First-principles data

With r2SCAN+U, we obtain for Ba5Y8Ni4O21 (I4/m) a m_h (∥ ab) of 8.0 mₑ and a hole effective mass along c of 1.1 mₑ. Calculations on Fe3GaC2 (P63/mmc) with PET-OMat-S (machine-learned potential) yield an atomic volume of 10 Å³/atom. Calculations on orthorhombic SnAg₂SeS₂ (Cmc2₁, #36) with r2SCAN and r2SCAN+rVV10 yield a static dielectric constant κ of 12. Calculations on F_Se in 2H-MoSe₂ (P6₃/mmc, #194) with HSE06 yield a zero-phonon line (ZPL) for electron capture at q = +1 of 0.81 eV, a relaxation energy for electron capture in charge state +1 of 0.34 eV, an avg. phonon energy (e⁻ capture at q = +1) of 16 meV, a Huang–Rhys factor S (lower bound, electron capture, q = +1) of 21.6, a classical activation energy for non-radiative electron capture by a centre of charge +1 of 0.16 eV and an emission peak energy for radiative electron capture in charge state +1 of 0.47 eV. With r2SCAN+rVV10 shifted to the HSE06 gap, we obtain for monoclinic C₁₂H₈Br₂O₂S (C2/c, #15) a direct-transition absorption onset at α = 1 × 10⁴ cm⁻¹ of 4.36 eV, a calculated absorption onset relative to the band gap of 0.04 eV, a direct-transition absorption onset at α = 10 × 10⁴ cm⁻¹ of 4.39 eV, a coefficient of direct absorption for 589 nm light of 0.00 per μm and a photovoltaic efficiency limit of a 0.5 μm film from direct optical transitions of 0.0 %. With r2SCAN+U, we obtain for monoclinic SrMnP₂O₈ (C2/m, #12) an electron effective mass m_n* (density of states) of 15 mₑ, a CB effective density of states at 300 K of 1.4e+21 per cm³, a splitting between the lowest CB and the next like-spin CB of 0.25 eV, an effective mass of holes of 2.5 mₑ, a hole density-of-states effective mass of 3.8 mₑ and a 300 K effective density of valence-band states N_V of 1.9e+20 per cm³. With r2SCAN+rVV10, we obtain for monoclinic MnAsS₄ (C2/m, #12) an elastic constant C46 of -8.2 GPa. With r2SCAN, we obtain for monoclinic Ga₂In₂Ag₃ (C2/m, #12) a ρ × λ (worst axis) of 16.5 ×10⁻¹⁶ Ω m². Calculations on the (401) monoclinic In₄Se₅S surface (C2/m, #12) (a half-occupied layer of Se₂S termination above In) with r2SCAN+rVV10 yield a Δz of surface S (positive away from the slab center) of -0.11 Å and a Δz of surface Se (positive away from the slab center) of 0.01 Å. Calculations on cubic GaZnRhIr (F4̄3m, #216) with PET-MAD-S 1.6 (machine-learned potential) yield a wavenumber of the lowest-lying optical phonon at the Brillouin zone centre (negative if imaginary) of 160.6 cm-1. Calculations on hexagonal SnAuNd (P6₃mc, #186) with r2SCAN yield a ⟨q_Bader⟩(Nd) of 1.56 e, a ⟨q_Bader⟩(Au) of -1.25 e and a ⟨q_Bader⟩(Sn) of -0.30 e. With PBEsol with spin–orbit coupling, we obtain for hexagonal GaRhTh (P6̄2m, #189) an electrical resistivity along the a axis at 300 K of 58 μΩ-cm and an electrical resistivity along the c axis at 300 K of 31 μΩ-cm. With HSE06, we obtain for BeMgCdSSe2 (Pmm2) (1 + 1 superlattice) a theoretical density of 4.121 g cm⁻³, an average distance from each atom to its closest neighbor of 2.389 Å, a unit-cell parameter a of 3.903 Å, a cell length b of 3.959 Å, a lattice constant c of 17.51 Å and an average distance between Mg and its 4 nearest neighbours of 2.512 Å. Calculations on rhombohedral NbSr₃LiO₆ (R3̄c, #167) with r2SCAN yield an rms displacement of Li along one axis at 0 K of 11.9 pm, an rms displacement of Li along one axis at 300 K of 22.5 pm, an rms displacement of O along one axis at 0 K of 6.4 pm, an rms displacement of O along one axis at 300 K of 10.5 pm, an rms displacement of Sr along one axis at 0 K of 3.9 pm and an rms displacement of Sr along one axis at 300 K of 8.0 pm. Calculations on monoclinic Pd₄VHf₂As₄ (Pm, #6) with r2SCAN yield a magnetic moment on the vanadium atom of 1.69 μ_B. Calculations on rhombohedral Cu₃PtCo₃ (R3m, #160) with EAM (force field) yield a compression modulus of 147 GPa.